Calculated properties

Task: estimate the r2SCAN+SOC result for NbMoV4 (I-4m2).
Answer: cell volume V 175.4 Å³ and number of formula units Z 2

Task: estimate the PBEsol result for MoAl12 (Im-3).
Answer: cell volume V (26 atoms) 427.9 Å³

Q: What does PBE give for PbFe2TiO6 (R3)?
A: The cell volume V (hexagonal axes) is 351.4 Å³ and the number of atoms in the cell is 30.

Q: What does PET-OMAD-S+D3(BJ) (machine-learned potential) give for In3GaTe2Se2 (P3m1)?
A: The cell volume V is 230.0 Å³, the number of atoms in the cell is 8 and the volume per atom is 28.75 Å³.

Q: What does r2SCAN give for Sc2Hf3Si3C (P63/mcm)?
A: The cell volume V is 301.5 Å³, the number of atoms in the cell is 18 and the volume per atom is 16.75 Å³.

Q: What does r2SCAN give for KNaTa2O6 (P4/mmm)?
A: The cell volume V (10 atoms) is 124.9 Å³ and the volume per atom is 12.49 Å³.

Task: estimate the PBEsol result for Mg3Pd3SnSb2 (I-4m2).
Answer: cell volume V (Z = 2) 369.5 Å³

Task: estimate the PBEsol result for NiPt5Rh2 (I4/mmm).
Answer: cell volume V (16 atoms) 226.7 Å³